- Sm2Mg3Cd (P-3m1): PBEsol PBEsol gap of the bands other than f, at the valence in the Hubbard-I limit 0.0 eV